r²SCAN predicts that tetragonal Rb2SbOF5 in I4mm, No. 107 has an energy separation ΔE to the next valence band of 0.00 eV.
r²SCAN gives hexagonal Laves phase ReBe2 a real permittivity ε′ at 633 nm of -4.4 and an imaginary part of the relative permittivity at 633 nm of 26.
r²SCAN gives orthorhombic magnesium thioaluminate (MgAl2S4) in Pnma, No. 62 a bulk modulus K of 71 GPa.
HSE gives a pair made of chlorine at the sulfur position and selenium at the sulfur position (Cl_{S}–Se_{S}) in 2H-molybdenum disulphide in P6_3/mmc, No. 194 (remark: shallow levels aren't counted) a highest thermodynamically stable charge state of 1 e.